Computed values

* ScRhSe (F-43m): GGA-PBEsol energy of formation -1.08 eV/atom